MgZn3S4 (P3m1)
functional: r2SCAN+D4
unit cell volume (8 atoms): 160.7 Å³
volume per atom: 20.09 Å³

BeNiCr2O5 (Pbam, orthorhombic)
functional: r²SCAN
unit cell volume (36 atoms): 338.0 Å³